formula & space group & theory & temperature derivative of the conduction band minimum energy at room temperature without thermal expansion [meV/K] & CBM ZPR (fixed lattice) [meV] & fixed-lattice ΔE$_{CBM}$(300 K) [meV] \\
\hline
SnAgLa$_{3}$Se$_{7}$ & P6$_{3}$ & r²SCAN & -0.48 & -70 & -174 \\